Q: What does r2SCAN+rVV10 give for MgCdMnTe3 (space group P3m1)?
A: The abs(m_spin) on Mn (SOC) is 4.39 μ_B.